Calculated properties

Formula; Symmetry; System; Method; Result
Cs₂MgCd₂Te₄; C2/m, No. 12; -; r2SCAN+rVV10; computed min. direct gap (incl. SOC) 1.95 eV
Na₆LiSc₁₄As₇S₁₄; R3, No. 146; -; r2SCAN+rVV10; "shear modulus G 30 GPa; E 77 GPa"
CuP₁₅(1̄11) slab; P1̄, No. 2; top layer P, then P, CuP, P, P and 6 P; r2SCAN+rVV10; direction-averaged surface stress (tensile positive) -0.1 N/m
Li₂AgSbS₄; I4̄2m, No. 121; -; r2SCAN; "lowest q = 0 optical phonon frequency ν_opt (minus sign if imaginary) 53.00 cm-1; mean high-frequency relative permittivity 5.345; static refractive index n(0) averaged over directions 2.312"